{"compound": "tetragonal ordered Ba0.25Sr0.75In", "space_group": "#123", "method": "DFT-r2SCAN", "unscreened intraband plasma energy [eV]": 4.35, "minimum unscreened plasma energy over polarizations [eV]": 3.63, "lowest-energy plasmon [eV]": 9.77, "localised surface plasmon Q factor (−ε_1/ε_2) for 633 nm light": 0.53, "fraction of incident sunlight absorbed by an opaque specimen [%]": 35, "VLT (10 nm film) [%]": 34}
{"compound": "orthorhombic BaMg2In3", "space_group": "#63", "method": "DFT-r2SCAN", "unscreened intraband plasma energy [eV]": 3.73, "minimum unscreened plasma energy over polarizations [eV]": 3.00, "lowest-energy plasmon [eV]": 10.36, "localised surface plasmon Q factor (−ε_1/ε_2) for 633 nm light": 0.38, "fraction of incident sunlight absorbed by an opaque specimen [%]": 34, "VLT (10 nm film) [%]": 18}
{"compound": "orthorhombic Y3MoB7", "space_group": "#63", "method": "DFT-r2SCAN", "unscreened intraband plasma energy [eV]": 1.66, "minimum unscreened plasma energy over polarizations [eV]": 1.47, "lowest-energy plasmon [eV]": 18.77, "fraction of incident sunlight absorbed by an opaque specimen [%]": 54, "VLT (10 nm film) [%]": 30, "spectral width of the hyperbolic regime [eV]": 0.00}
{"compound": "Mg2Bi", "space_group": "P4/nmm", "method": "r2SCAN+rVV10", "unscreened intraband plasma energy [eV]": 5.47, "minimum unscreened plasma energy over polarizations [eV]": 4.50, "lowest-energy plasmon [eV]": 12.35, "fraction of incident sunlight absorbed by an opaque specimen [%]": 42, "VLT (10 nm film) [%]": 20, "spectral width of the hyperbolic regime [eV]": 0.00}